| formula | space group | case | theory | result |
|---|---|---|---|---|
| Hf4N4V(100) | I4/m, No. 87 | film 6.9 angstroms in thickness | PBEsol | electronic DOS in a window of about ±0.2 eV centered on the Fermi energy 0.501 states/eV per atom |
| La4MoSbSe2 | P2/m | - | HSE06 | electronic DOS in a window of about ±0.2 eV centered on the Fermi energy 0.169 states/eV per atom; electron spin polarization in an energy window around EF -26.34 %; maximum site-projected spin moment 0.892 Bohr magnetons |
| Au2Pt7 | P-31m, No. 162 | lattice parameters set to Ru2Pt7 values | rMS-RPBEl | electronic DOS in a window of about ±0.2 eV centered on the Fermi energy 1.210 states/eV per atom |
| GeIn4Mg4 | Cm, No. 8 | - | r2SCAN | electronic DOS in a window of about ±0.2 eV centered on the Fermi energy 0.376 states/eV per atom |